Calculated properties

When La3MnGaS7 (P63) is calculated with DFT-r2SCAN, the net magnetic moment is 0.00 μB per formula unit.